Calculated properties

crystal & space group & method & maximum local magnetic moment [μ_B] & saturation magnetisation μ_0M_s [T] & spin polarization ratio at the Fermi energy (absolute value) [%] & energy of the lowest non-ferromagnetic order relative to the ferromagnetic state [meV per magnetic atom] \\
\hline
RhMn3Sc2 & #194 & r2SCAN & 3.51 & 0.29 & 20 & -163.7 \\